First-principles data

Within r2SCAN, K2Na3B3 (space group P-3m1) is found to have a unit cell volume (Z = 4) of 1132 Å³. AlInGa6P2As6 (space group Cm) was studied in LDA, where its unit cell volume equals 709.4 Å³ and its number of formula units Z equals 2. Bi2O2(TeO3) (space group Aem2) was studied in r2SCAN+D4, where its unit cell volume equals 1052 Å³ and its number of atoms in the cell equals 64. InVO3 (space group R3c) was studied in PBEsol, where its unit cell volume (hexagonal axes, Z = 6) equals 330.6 Å³.